Simulation summary

VSiSb (P4/nmm) | mBEEF | cell volume V 95.64 Å³ | number of atoms in the cell 6